Simulation summary

ZrHfN2 (11-20) [P-6m2], 9.4 Å thin film | optB88-vdW (remark: doubtful: it includes the strain energy of another functional's geometry) | surface energy 2.79 J/m^2